Simulation summary

Crystal & Symmetry & System & Theory & Remark & Result & measured \\
\hline
Co$_{2}$GaGe(110) surface & Fm$\bar{3}$m, #225 & 4.0 Å film & GGA-PBEsol & - & density of states N(E) averaged over approximately E$_{F}$ ± 0.2 eV 1.169 states/eV per atom; spin polarization P close to the Fermi level -23.68 % & - \\
pyrite-type RuSe$_{2}$ & - & on the r2SCAN structure & HLE17 & - & calculated minimum direct energy gap 1.00 eV & - \\
thortveitite-type In$_{2}$Si$_{2}$O$_{7}$ & - & In self-interstitial (In$_{\mathrm{i}}$) & r²SCAN with HSE06 band edges & further charges may be stable & ε(+3/+1) − E$_{v}$ 3.02 eV; E$_{c}$ − ε(+3/+1) 1.70 eV & - \\
Pd3Ge4 & R-3m & - & r2SCAN meta-GGA & - & bare plasma frequency ω$_{pl}$ 6.31 eV; root-mean-square Fermi velocity 8.42 ×10⁵ m/s; product of resistivity and mean free path 11.2 ×10⁻¹⁶ Ω m²; lowest free-carrier plasma energy 5.23 eV; ħω_p (max) 6.78 eV; ρ × λ (best axis) 9.60 ×10⁻¹⁶ Ω m² & - \\
Rb$_{3}$TbHo$_{2}$Se$_{6}$ & C2/m, #12 & - & r²SCAN+rVV10 & - & hole effective mass along the a axis 0.51 m₀; hole eff. mass (b direction) 0.51 m₀; hole effective mass m$_{h}$* normal to the (001) plane 3.5 m₀ & - \\
Cs3Zn2PaO6 & P-3m1 & - & r²SCAN shifted to the HSE06 gap & - & refractive index for 589 nm light polarised normal to the c axis 1.86; index of refraction along c at a wavelength of 589 nm 1.83 & - \\
LuCu & Pnma, #62 & - & r²SCAN+rVV10 & - & ratio of the second-largest to the largest principal plasma energy 0.93; planar-surface α$_{s}$ 36 %; light transmittance τ$_{v}$ of a layer of thickness 10 nm under daylight illumination 35 % & - \\
ScCuBeP$_{2}$ & P3m1, #156 & - & r2SCAN meta-GGA & - & per-atom electron population of the occupied Sc(3d) states 1.8; barycentre of the filled part of the Sc 3d band referenced to the Fermi energy -3.46 eV; per-atom electron population of the occupied Cu(3d) states 9.7; barycentre of the filled part of the Cu 3d band referenced to the Fermi energy -3.99 eV; per-atom electron population of the occupied P(3p) states 4.0; barycentre of the filled part of the P 3p band referenced to the Fermi energy -4.23 eV & - \\
Sb2Se3 & P21/m & - & r²SCAN and r²SCAN+rVV10 & has imaginary modes & ε$_{inf}$ 18.2; refractive index (RI) 4.26; optical birefringence 1.866; reflectivity below the band gap 0.384; electronic polarizability α$_{e}$ 28.7 Å³ per formula unit; largest ω$_{LO}$ among the polar modes 224 1/cm & Sb2Se3 (Pnma): electronic permittivity = 13.7 (along a, 300 K, infrared reflectance); Sb2Se3 (amorphous): refractive index = 3.66 (at 800 nm, ellipsometry) \\
ordered AgInTe$_{0.5}$Se$_{1.5}$ & C2, #5 & valence-band holes & HSE06 + spin-orbit coupling & - & peak thermoelectric power factor per relaxation time at room temperature for a thermopower magnitude of 100 μV/K or more 5.6 ×10¹⁰ W/(m K² s) & - \\
CaPd$_{4}$In$_{3}$ & P4/mmm, #123 & - & r2SCAN meta-GGA & - & V$_{zz}$(Ca) -0.11 ×10²¹ V/m²; asymmetry parameter of the electric field gradient at Ca 0.00; magnitude of C$_{Q}$(Ca) 0.109 MHz; Ca NQR frequency ν$_{NQR}$ (highest line) 0.023 MHz; V$_{zz}$(Pd) 1.98 ×10²¹ V/m²; asymmetry parameter of the electric field gradient at Pd 0.63 & - \\
Hf$_{3}$O$_{3}$N$_{2}$ & Cmcm, #63 & at 600 K & r2SCAN meta-GGA & - & single-grain lattice thermal conductivity κ$_{l}$ (a axis, 100 nm grain) 5.3 W m⁻¹ K⁻¹; κ$_{L}$ along b in a single 100 nm grain 3.3 W m⁻¹ K⁻¹; c-axis κ$_{ph}$ within one 100 nm crystallite 5.4 W m⁻¹ K⁻¹ & - \\
Cd$_{0.114}$Hg$_{0.886}$Te & F$\bar{4}$3m, #216 & disordered solid solution & HSE06 hybrid DFT & - & calculated energy band gap 0.09 eV & - \\
LiUBr$_{5}$ & C2/c, #15 & - & r²SCAN+U shifted to the HSE06 gap & - & refractive index at 589 nm for light polarized at 58° to a 1.79; refractive index n along [010] at λ = 589 nm 1.83; 589 nm refractive index for polarization 30° off the c-axis 1.85 & - \\
ScGaTi$_{2}$NbSbO$_{12}$(010) surface & Cm, #8 & - & r2SCAN meta-GGA & - & γ$_{surf}$ 0.89 J/m² & - \\
NbCr2 & P63/mmc & - & r2SCAN meta-GGA & - & per-atom electron population of the occupied Nb(4d) states 4.1; barycentre of the filled part of the Nb 4d band referenced to the Fermi energy -2.36 eV; per-atom electron population of the occupied Cr(3d) states 5.2; barycentre of the filled part of the Cr 3d band referenced to the Fermi energy -2.05 eV & - \\